First-principles data

| Crystal | Symmetry | Functional | Unit cell volume [Å³] | Number of formula units Z | Volume per atom [Å³] |
|---|---|---|---|---|---|
| CsTlP₂S₆ | Imm2, No. 44 | PET-OMAD-S (machine-learned potential) | 537.6 | 2 | 26.88 |